First-principles data

Pb1 Se1 Te1 Zn1 [P3m1] by PET-OMat-S (machine-learned potential) -> unit cell volume (Z = 1) 139.6 Å³
Co1 Nb2 Ru1 [P4/mmm] by optB86b-vdW (remark: not the ground state) -> unit cell volume (4 atoms) 60.37 Å³
D022 niobium trialuminide by GGA-PBE -> unit cell volume 128.1 Å³, number of atoms in the cell 8
Cu1 Ir1 Pd1 Ti1 [F$\bar{4}$3m] by SevenNet-l3i5 (machine-learned potential) -> unit cell volume (16 atoms) 227.1 Å³